Ta2SiGe (P2/m) | r2SCAN+SOC | electronic density of states near the Fermi level (within about 0.2 eV): 0.386 states/eV per atom | mean Fermi speed: 7.836 10⁵ m/s
BaCuTiH6 (F-43m), +0.5% uniaxial strain along [111] | PBEsol | electronic density of states near the Fermi level (within about 0.2 eV): 0.721 states/eV per atom | spin polarization near the Fermi level: 88.43 % | largest on-site spin moment: 0.814 μB | strain energy: -1.106 meV per atom | tension-positive uniaxial stress: 0.068 GPa